First-principles data

[DFT-r2SCAN] Cu5O8 (I-4m2, #119): cell volume V = 272.0 Å³, number of atoms in the cell = 26
[r²SCAN+rVV10] In8SbAs7 (F-43m, #216): cell volume = 1851 Å³, number of atoms in the cell = 64
[DFT-PBEsol] Ga5AlAs6 (P3m1, #156): volume of the unit cell = 272.8 Å³, number of formula units Z = 1
[r²SCAN+rVV10] RbBrCl4 (I4/mcm, #140): unit cell volume (24 atoms) = 754.3 Å³, volume per atom = 31.43 Å³